Calculated properties

Y2AgC (R-3m)
functional: r²SCAN
electronic density of states at the Fermi level N(E_F): 0.47 per eV per atom

CsLi2F3 (Cmcm)
functional: r2SCAN shifted to the HSE06 gap
absorption threshold for vertical transitions at α = 1 μm⁻¹: 8.90 eV
calculated optical absorption onset relative to E_g: 0.10 eV
absorption threshold for vertical transitions at α = 10 μm⁻¹: 9.65 eV
α_dir(589 nm): 0.00 per μm
limiting efficiency of a 0.5-micrometre-thick solar cell based on the direct absorption spectrum: 0.0 %

AgPbMn2Cl8 (P-1)
functional: r2SCAN+U+rVV10
magnetic moment at the Ag site: -0.21 Bohr magnetons
magnetic moment at the Mn site: 4.35 Bohr magnetons

SnPbTi2O6 (I4mm)
functional: MACE-MPA-0+D3(BJ) (machine-learned potential)
isotropic shear modulus μ (Hill approximation): 32.82 GPa
Hill-averaged Young's modulus: 80.60 GPa
highest Γ-point phonon frequency of the simulation cell: 809.3 cm-1
ΔH_mix relative to PbTiO3 (P4mm) and SnTiO3 (P4mm): -7.623 meV per atom
Poisson's ratio (Voigt–Reuss–Hill average): 0.228
v_L (polycrystal): 3.884 km/s

La2IrPtZn (P4/nmm)
functional: r²SCAN
enthalpy of formation: -0.85 eV/atom

MnFeNiAl (F-43m)
functional: r²SCAN
electronic density of states at the Fermi level N(E_F): 0.47 per eV per atom

KSn3Br7 (C2/m)
functional: r2SCAN+rVV10
K 3p orbital occupancy per atom: 6.0
occupied K 3p band center relative to the valence band maximum: -13.42 eV
Sn 5s orbital occupancy per atom: 2.0
occupied Sn 5s band center relative to the valence band maximum: -5.21 eV
Sn 5p orbital occupancy per atom: 1.4
Br 4p orbital occupancy per atom: 5.4

Cr4RuRh (F-43m)
functional: r²SCAN
electronic density of states at the Fermi level N(E_F): 0.72 per eV per atom

Eu3O4Br (Cmcm)
functional: r²SCAN
principal EFG component V_zz at the Br site: -6.51 ×10²¹ V/m²
EFG asymmetry parameter η at the Br site: 0.83
magnitude of C_Q(Br): 48.6 MHz
position of the highest-frequency peak in the bromine NQR spectrum: 26.9 MHz

Hf3ZrBN3 (Pm-3m)
functional: r²SCAN
electronic density of states at the Fermi level N(E_F): 0.26 per eV per atom

ScTiHfN (P-3m1)
functional: HSE
calculated band gap E_g: 0.00 eV

ZnHOF (Pmn21)
functional: r²SCAN
calculated smallest direct gap: 3.505 eV

PtS-type platinum(II) oxide
functional: r²SCAN
enthalpy of formation: -0.40 eV/atom
measured: formation enthalpy -0.371 eV/atom (298 K)

ZrCo2As2 (I4/mmm)
functional: r²SCAN
density of states N(E) averaged over approximately E_F ± 0.2 eV: 0.369 states/eV per atom
spin polarization near the Fermi level: -13.44 %
largest atomic spin magnetic moment: 0.776 Bohr magnetons

Sc4LiCu (Cmmm)
functional: PET-OMat-S (machine-learned potential)
lowest optical phonon frequency at Γ (imaginary shown as negative): 97.87 cm-1

SbTe5 (P2/m)
functional: r²SCAN
a-axis lattice constant: 5.846 angstrom
lattice parameter b: 4.279 angstrom
unit-cell parameter c: 8.038 angstrom
density ρ: 6.294 g cm⁻³
average distance from each atom to its closest neighbor: 2.978 angstrom
lattice angle β of the conventional cell: 94.54 °

Zn2CoO4 (P4122)
functional: r2SCAN+U
electron DOS mass m_de: 8.9 mₑ
CB effective density of states at 300 K: 6.6e+20 cm⁻³
energy difference from the first conduction band to the next with the same spin: 0.00 eV
effective mass of a hole (m*_h): 1.9 mₑ
m*_DOS,h: 4.6 mₑ
effective density of states at the valence band edge at 300 K: 2.5e+20 cm⁻³

RbZnBP2O8 (P-1)
functional: r²SCAN
Rb RMS displacement per axis at 298 K: 0.166 angstrom
Zn RMS displacement per axis at 298 K: 0.106 angstrom
B RMS displacement per axis at 298 K: 0.095 angstrom
P RMS displacement per axis at 298 K: 0.092 angstrom
O RMS displacement per axis at 298 K: 0.116 angstrom

Sr2BN2F (Pnma), electrons
functional: r2SCAN with spin–orbit coupling
maximum power factor divided by relaxation time at 300 K with a Seebeck coefficient magnitude of at least 100 μV/K: 2.8 ×10¹⁰ W/(m K² s)

BaB8C2N6 (Pnnm)
functional: r²SCAN
net spin moment: 0.00 μB per atom

Ni12GaB5 (Immm)
functional: r²SCAN
principal EFG component V_zz at the Ga site: -3.95 ×10²¹ V/m²
EFG asymmetry parameter η at the Ga site: 0.57
magnitude of C_Q(Ga): 16.3 MHz
position of the highest-frequency peak in the gallium NQR spectrum: 8.60 MHz

V2In (I4/mmm), (1 0 0) slab, 6.3 Å film
functional: GGA-PBEsol
WF: 3.69 eV

Cs2Ce2PuS6 (C2/m)
functional: r2SCAN+rVV10
DOS at E_F with SOC: 1.23 per eV per atom

RuSi2 (Cmce)
functional: r²SCAN
vibrational Helmholtz energy A_vib at 50 K: 56 meV per atom
vibrational Helmholtz energy A_vib at 100 K: 55 meV per atom
vibrational Helmholtz energy A_vib at 200 K: 47 meV per atom
vibrational Helmholtz energy A_vib at 298 K: 31 meV per atom
vibrational Helmholtz energy A_vib at 600 K: -57 meV per atom
vibrational Helmholtz energy A_vib at 1000 K: -231 meV per atom